| compound | symmetry | functional | result |
|---|---|---|---|
| AgIn$_5$Sn | C2/c | r2SCAN meta-GGA | cohesion energy 2.54 eV per atom; DOS at the Fermi level 0.40 per eV per atom; bare linear specific-heat coefficient γ$_b$ 6.65 mJ/(mol K²); crystal density 7.43 g/cm3; formation energy with SOC 0.048 eV per atom |
| CoPd$_7$ | I4/mmm | r2SCAN meta-GGA | cohesion energy 4.19 eV per atom; DOS at the Fermi level 1.01 per eV per atom; bare linear specific-heat coefficient γ$_b$ 19.04 mJ/(mol K²); crystal density 11.43 g/cm3 |
| ZnIn$_8$ | I4/mmm | r2SCAN meta-GGA | cohesion energy 2.23 eV per atom; DOS at the Fermi level 0.47 per eV per atom; bare linear specific-heat coefficient γ$_b$ 9.90 mJ/(mol K²); crystal density 7.10 g/cm3 |
| MgIn15Sn4 | P4/mmm | r2SCAN meta-GGA | cohesion energy 2.50 eV per atom; DOS at the Fermi level 0.45 per eV per atom; bare linear specific-heat coefficient γ$_b$ 21.0 mJ/(mol K²); crystal density 7.04 g/cm3; formation energy with SOC 0.036 eV per atom |